Crystal  Space group  Functional  Remark  Result
BaMn(CO3)2  R-3  r2SCAN+U  has imaginary modes  most imaginary phonon frequency -52 cm-1; highest phonon frequency 1544 cm-1; highest longitudinal phonon frequency at gamma 1544 cm-1
Sb4O5Cl2  P2_1/c  r2SCAN+rVV10  has imaginary modes  most imaginary phonon frequency -27 cm-1; highest phonon frequency 880 cm-1; highest longitudinal phonon frequency at gamma 880 cm-1
SrAu2Sn2  P4/nmm  DFT (r2SCAN)  has imaginary modes  most imaginary phonon frequency -23 cm-1; highest phonon frequency 171 cm-1
MoO3  Pc  r2SCAN+rVV10  has imaginary modes  most imaginary phonon frequency -20 cm-1; highest phonon frequency 1023 cm-1
Sr2GaAsSe5  Cmc2_1  r2SCAN+rVV10  has imaginary modes  most imaginary phonon frequency -83 cm-1; highest phonon frequency 284 cm-1; highest longitudinal phonon frequency at gamma 284 cm-1
elpasolite-type (NH4)2NaInF6  -  DFT (r2SCAN)  has imaginary modes  most imaginary phonon frequency -279 cm-1; highest phonon frequency 3500 cm-1; highest longitudinal phonon frequency at gamma 3498 cm-1
CoFeP2O7  P1  r2SCAN+U  has imaginary modes  most imaginary phonon frequency -21 cm-1; highest phonon frequency 1220 cm-1; highest longitudinal phonon frequency at gamma 1209 cm-1
Sb2O5  Cmmm  DFT (r2SCAN)  has imaginary modes  most imaginary phonon frequency -138 cm-1
MoN  Pnma  DFT (r2SCAN)  has imaginary modes  most imaginary phonon frequency -111 cm-1; highest phonon frequency 648 cm-1
ordered In2Se2.5S0.5  C2/m  r2SCAN+rVV10  has imaginary modes  most imaginary phonon frequency -46 cm-1
SrTi(PO4)2  C2/m  DFT (r2SCAN)  has imaginary modes  most imaginary phonon frequency -60 cm-1; highest phonon frequency 1199 cm-1; highest longitudinal phonon frequency at gamma 1199 cm-1
Zr5CuIn3  P-62m  DFT (r2SCAN)  has imaginary modes  most imaginary phonon frequency -54 cm-1; highest phonon frequency 203 cm-1
orthorhombic La4Ni3O10  Cmce  r2SCAN+U  has imaginary modes  most imaginary phonon frequency -48 cm-1
Ba3Ti2S7  I4/mmm  DFT (r2SCAN)  has imaginary modes  most imaginary phonon frequency -100 cm-1